First-principles data

[PBEsol] Na2ZrMoO6 (space group R3): volume of the unit cell (hexagonal axes) = 363.4 Å³, number of formula units Z = 3, volume per atom = 12.11 Å³